With WC, we obtain for Ti2Au2AlIn (P-4m2) (remark: doubtful) a direction-averaged hole mass m_h (harmonic mean) of 1.029 m₀.

With PBEsol, we obtain for Mg3CdHg2Se2Te4 (P1) (remark: doubtful: it relaxed to a cell whose proportions differ from the given one's by over 8%) a direction-averaged hole mass m_h (harmonic mean) of 0.228 m₀, a Hill-averaged shear modulus G_H of 13.32 GPa, a Young's modulus (Voigt–Reuss–Hill average) of 36.09 GPa, a maximum phonon frequency at Γ (simulation cell) of 276.3 cm^-1, an enthalpy of mixing ΔH_mix from the Cm end members Cd2HgSeTe2 and Mg2HgSeTe2 of -3.402 meV atom⁻¹ and a Voigt-Reuss-Hill Poisson ratio ν_VRH of 0.355.

Calculations on Zr3GeO8 (P-43m) with HSE06 (remark: doubtful) yield a direction-averaged hole mass m_h (harmonic mean) of 2.796 m₀.

Calculations on Bi2SO5 (P1) with vdW-DF-cx yield a direction-averaged hole mass m_h (harmonic mean) of 1.408 m₀.

With PBEsol, we obtain for SnSi2O6 (C222) (biaxial ε_∥ = -2.4%, (001) plane) a direction-averaged hole mass m_h (harmonic mean) of 1.825 m₀, an elastic strain energy of 5.488 meV atom⁻¹ and an avg. in-plane stress (+ = tension) of -2.140 GPa.

Calculations on Al2SiS (I-42d) with SCAN+rVV10 yield a direction-averaged hole mass m_h (harmonic mean) of 0.598 m₀.

With LDA, we obtain for ZrSnS2Se2 (P3m1) a direction-averaged hole mass m_h (harmonic mean) of 0.296 m₀.

With LDA, we obtain for Ti3Pt2NiGe3 (P3m1) a direction-averaged hole mass m_h (harmonic mean) of 0.816 m₀.

With r2SCAN, we obtain for ordered Mg0.25Zn0.75Ge0.5Si0.5O3 (P1) (remark: doubtful) a direction-averaged hole mass m_h (harmonic mean) of 3.110 m₀.

Calculations on silver arsenate (C2/c) with r2SCAN yield a direction-averaged hole mass m_h (harmonic mean) of 1.737 m₀.

With r2SCAN, we obtain for LiSr2AuO4 (P4/mmm) (biaxially strained by +2% in the (001) plane, cell otherwise fixed) a direction-averaged hole mass m_h (harmonic mean) of 1.390 m₀, an elastic strain energy of 9.453 meV atom⁻¹ and an avg. in-plane stress (+ = tension) of 5.444 GPa.

With SCAN, we obtain for Al4B3Sb7 (Imm2) a direction-averaged hole mass m_h (harmonic mean) of 0.143 m₀.

With MS0, we obtain for ordered Si0.5Ge0.5C (P3m1) (under 8 GPa pressure) a direction-averaged hole mass m_h (harmonic mean) of 0.563 m₀.

Calculations on Sr3Hf2S7 (I4/mmm) with SCAN+rVV10 yield a direction-averaged hole mass m_h (harmonic mean) of 0.732 m₀.

With rev-vdW-DF2, we obtain for ordered W0.5Mo0.5S0.5Se1.5 (Pm) (uniaxially strained by -0.8% along [010]) a direction-averaged hole mass m_h (harmonic mean) of 0.951 m₀, an elastic strain energy of 0.797 meV atom⁻¹ and a uniaxial normal stress (compression negative) of -1.524 GPa.

With r²SCAN+D3(BJ), we obtain for KBrF2 (P6_3/mmc) a direction-averaged hole mass m_h (harmonic mean) of 2.173 m₀.

With r²SCAN+rVV10, we obtain for LuBr2Cl (P1) a direction-averaged hole mass m_h (harmonic mean) of 1.141 m₀.

Calculations on C6H4F8N2O6 (P-1) (under 2 GPa pressure) with rVV10 (remark: doubtful: the cell isn't fully relaxed) yield a direction-averaged hole mass m_h (harmonic mean) of 6.410 m₀.

With mBJ, we obtain for zircon-type ScPO4 (I41/amd) (+0.8% uniaxial strain along [100]) (remark: doubtful) a direction-averaged hole mass m_h (harmonic mean) of 3.284 m₀.

With r2SCAN, we obtain for HfSnPtS6 (P3m1) a direction-averaged hole mass m_h (harmonic mean) of 1.357 m₀.

Calculations on MgZnIn4O8 (Amm2) with mBJ (remark: doubtful) yield a direction-averaged hole mass m_h (harmonic mean) of 2.165 m₀.

Calculations on Ca2SeS2 (C2/m) with PBEsol yield a direction-averaged hole mass m_h (harmonic mean) of 0.564 m₀.

Calculations on K2AgTlI4 (P2/m) with r2SCAN yield a direction-averaged hole mass m_h (harmonic mean) of 1.450 m₀.

With MS0, we obtain for BaZrAs2O8 (P-3) (remark: doubtful) a direction-averaged hole mass m_h (harmonic mean) of 2.210 m₀.